First-principles data

An arsenic-on-aluminum antisite defect in AlAs8Ga7 (space group F-43m) was studied in DD-RSH-CAM (remark: further charges may be stable), where its transition level above valence band (+2/+1) equals 0.55 eV, its transition level below conduction band (+2/+1) equals 1.09 eV, its transition level above valence band (+1/0) equals 0.97 eV and its transition level below conduction band (+1/0) equals 0.67 eV.
Holmium replacing silver in Ag2GeS2Te (space group Imm2) (in the growth regime where the defect forms most readily) was studied in r²SCAN+rVV10 with HSE06 band edges (remark: further charges may be stable), where its formation energy with Fermi level at valence band top (charge +2) equals 0.94 eV, its formation energy with Fermi level at valence band top (charge +1) equals 1.80 eV, its formation energy with Fermi level at valence band top (charge 0) equals 2.50 eV, its formation energy with Fermi level at valence band top (charge -1) equals 3.50 eV and its formation energy with Fermi level at valence band top (charge -2) equals 4.89 eV.
Within r²SCAN+rVV10, Cd3MgTe4 (space group Amm2) is found to have a mean Bader basin volume (Mg) of 7.7 Å³, a mean Bader basin volume (Cd) of 24.5 Å³ and a mean Bader basin volume (Te) of 48.3 Å³.
Within r²SCAN+rVV10, C6H4Br2S (space group P21/c) is found to have an elastic constant (C44) of 8.0 GPa, an elastic constant (C55) of 5.4 GPa, an elastic constant (C66) of 6.8 GPa, an elastic constant (C15) of 2.5 GPa, an elastic constant (C25) of -1.2 GPa and an elastic constant (C35) of -1.4 GPa.